DFT results

r2SCAN meta-GGA run on HfPd6Ga [P4/mmm] finished: ⟨q_Bader⟩(Hf) = 1.87 e, ⟨q_Bader⟩(Pd) = -0.42 e, ⟨q_Bader⟩(Ga) = 0.65 e